Computed values

Au2LaGeSi [No. 107] by r2SCAN+SOC → cell volume 201.4 Å³, number of atoms in the cell 10, volume per atom 20.14 Å³
NbW2 [P21/m] by r2SCAN meta-GGA → unit cell volume (Z = 2) 99.03 Å³
PbZnAg4La2 [No. 166] by PET-OMAD-S (machine-learned potential) → cell volume (hexagonal axes) 542.0 Å³, number of formula units Z 3
HfMnF6 [No. 225] by AM05 → volume of the unit cell 553.2 Å³, number of formula units Z 4, volume per atom 17.29 Å³
AlInN2 [No. 156] by PET-OMat-S+D3(BJ) (machine-learned potential) → cell volume V (4 atoms) 51.86 Å³, volume per atom 12.96 Å³
orthorhombic BaI2 [Pnma] by r2SCAN+rVV10 → unit cell volume (Z = 4) 500.9 Å³
GaAl2Sb3 [P3m1] by DFT (PBE) → cell volume (6 atoms) 180.1 Å³
Co4Ti3ZrGe4 [No. 8] by PET-OMat-S (machine-learned potential) → unit cell volume 351.2 Å³, number of atoms in the cell 24